compound	space group	theory	remark	peak drift velocity vp of electrons [10⁷ cm/s]
monoclinic Ca2Cu2HfS5	C2/m, #12	ensemble Monte Carlo (on r²SCAN's valleys corrected by HSE06)	still rising where the simulation ends	1.20